First-principles data

Within the study of a defect (r2SCAN+rVV10, against HSE06's band edges), an As-on-Se substitution (AsSe) in ordered RaTe₀.₅Se₀.₅ (#166) is found to have a defect's formation energy in mid-gap, under the growth that favours it of 0.68 eV.
An In-on-Sn substitution (InSn) in ThSnBr₆ (thorium tin bromide) (#174) was studied in the study of a defect (r2SCAN+rVV10, against HSE06's band edges), where its defect's formation energy in mid-gap, under the growth that favours it equals 0.37 eV and its defect's classical barrier to capture equals 0.45 eV.
Within the study of a defect (r2SCAN+rVV10, against HSE06's band edges, with one trapped carrier's self-interaction removed), a Pb-on-Bi substitution (PbBi) in BiCl₃ (bismuth chloride) (#62) is found to have a defect's formation energy in mid-gap, under the growth that favours it of 0.58 eV.